Simulation summary

compound, space group, system, method, remark, result
Pb5S2Se3, Immm, "neutral Se vacancy (site 1 of 2), 30-atom cell", HSE06, -, calculated maximum gap around the Fermi energy 0.420 eV; calculated highest occupied to lowest unoccupied eigenvalue gap 0.420 eV
Ruddlesden–Popper SrLa2Fe2O7, I4/mmm, -, HSE06, -, calculated electronic band gap 3.73 eV
wolframite-structured ZnWO4(010) with a Cd(0001) overlayer, -, -, r2SCAN+rVV10, this method failed a lab check: a work of adhesion's change between two substrates, work of separation 0.49 J m⁻²; work of adhesion (capped at twice the metal surface energy) 0.49 J m⁻²; contact angle 86 degrees
Ag2ScAlSe4, Pmn21, -, r2SCAN+rVV10, -, mean vibrational wavenumber of the Ag sublattice 73 cm-1; mean vibrational wavenumber of the Sc sublattice 219 cm-1; mean vibrational wavenumber of the Al sublattice 306 cm-1; mean vibrational wavenumber of the Se sublattice 143 cm-1
Pd4Sn3, I4/mmm, -, r2SCAN, elastically unstable, density 10.4 g cm⁻³
InAsF6, R-3, self-trapped hole, r2SCAN, -, energy gain of the trapped state over the delocalized state 1.58 eV; trap level above the valence band edge 3.36 eV; structural distortion energy ΔE_dist 1.78 eV; activation energy for hopping 0.45 eV
NaAuO2, Cmcm, -, HSE06, -, calculated electronic band gap 2.94 eV
Mg3Pt4Ga, I4/mmm, -, r2SCAN, -, 5d-projected local density of states at the Fermi level per eV per platinum atom 0.11; 4s-projected local density of states at the Fermi level per eV per gallium atom 0.063; 4p-projected local density of states at the Fermi level per eV per gallium atom 0.30
Cu2NiSiS4, Fmm2, at 300 kelvin, r2SCAN, -, median mean free path of heat carriers 150 nm; median v_g of heat-carrying phonons 3.0 km s⁻¹; median relaxation time τ of the heat carriers 38 ps
bixbyite Sc2O3, -, H substituting for O, r2SCAN with HSE06 band edges, -, trap level E_t − E_v (+/0) 4.91 eV; trap depth E_c − E_t (+/0) 0.78 eV; trap level E_t − E_v (0/−) 5.21 eV; trap depth E_c − E_t (0/−) 0.49 eV
Ta4CuC3, P63/mmc, -, r2SCAN, -, density 13.73 g cm⁻³; formation energy ΔE_cp relative to the most competing phases 122 meV per atom; cohesion energy 7.82 eV/atom; DOS(E_F) 0.48 per eV per atom
InGa3N4, Cm, -, r2SCAN, -, electron band mass 0.15 mₑ
GeW24O50, P3, "temperature: 300, grain: 50", "Boltzmann equation in PET-MAD, on a structure that the potential relaxed and DFT didn't", -, "MLIP-BTE ⟨κ_lat⟩ at 300 K 14.21 W/(m·K); maximum directional lattice thermal conductivity κ_lat at T = 300 K (BTE with MLIP force constants) 17.54 W/(m·K); lattice thermal conductivity along the least conductive direction at 300 K (BTE, machine-learned potential) 12.55 W/(m·K); κ_L anisotropy (max/min) at 300 K from the phonon BTE with an ML potential 1.40; mean phonon thermal conductivity κ_ph at 300 K for isotopically pure material (Boltzmann transport, machine-learned force field) 14.31 W/(m·K); phonon ⟨Γ/ω⟩ at 300 K (MLIP, BTE) 0.60 %"
Sr2Pd12Ge7, P-6, -, r2SCAN, -, "n(Pd 4d) per atom summed over filled states 9.3; palladium 4d band centre (filled states only, Fermi level at zero) -3.38 eV; n(Ge 4s) per atom summed over filled states 1.5; germanium 4s band centre (filled states only, Fermi level at zero) -9.00 eV; n(Ge 4p) per atom summed over filled states 2.9; germanium 4p band centre (filled states only, Fermi level at zero) -3.63 eV"
Dy2O2Se, P-3m1, -, HSEsol, -, calculated electronic band gap 0.00 eV
MoNi4Cu2, Cmmm, -, r2SCAN, -, 4d-projected local density of states at the Fermi level per eV per molybdenum atom 0.80; 3d-projected local density of states at the Fermi level per eV per nickel atom 0.78; 3d-projected local density of states at the Fermi level per eV per copper atom 0.17
wurtzite MnSe, -, -, mTASK, not the ground state, hole conductivity effective mass (directional harmonic mean) 0.383 mₑ; max. atomic spin moment m_s 4.641 Bohr magnetons
GaNbVO6, P42nm, -, r2SCAN+U, -, critical temperature for antiferromagnetic order 10 K; mean-field estimate of the ordering temperature 15 K; paramagnetic Curie–Weiss temperature -10 K; total magnon bandwidth W_mag 8.1 meV; highest magnon speed 5.3 km s⁻¹; lowest magnon velocity 2.2 km s⁻¹
FeSn3, I41/acd, -, r2SCAN, -, modulus of rigidity (G) 35.1 GPa; Young's modulus E 87.6 GPa; Poisson ratio 0.25; density 7.49 g cm⁻³; incompressibility K 58.2 GPa; universal anisotropy index A^U 0.55
Ba2Pd3Si5, Ibam, -, r2SCAN, -, cell volume per atom 19.9 Å^3/atom
ZnInTiF6, C2/c, -, r2SCAN+U, has imaginary modes; without LO-TO splitting, ω_max(Γ) 540 cm-1
Pb5Bi2Se8, P-3m1, -, r2SCAN+rVV10, -, ΔH_f -0.59 eV/atom
"LiF(100) (Fm-3m) on a BaTiO3(110) (P4mm) substrate, fit 2", -, -, r2SCAN+rVV10 with HSE06 band edges, -, band offset VBM(LiF) − VBM(BaTiO3) -2.54 eV; band offset CBM(LiF) − CBM(BaTiO3) 6.02 eV
IrAsS4, C2/m, -, r2SCAN+rVV10, -, "first-order pressure coefficient of the electronic gap -131 meV/GPa; calculated band gap volume deformation potential 3.84 eV; calculated direct band gap deformation potential ∂E_g,dir/∂ln V 4.05 eV; incompressibility K 29.3 GPa"